First-principles data

When LiFeAlH6 in R3 is calculated with r2SCAN, the total mass fraction releasable as H₂ is 6.31 %.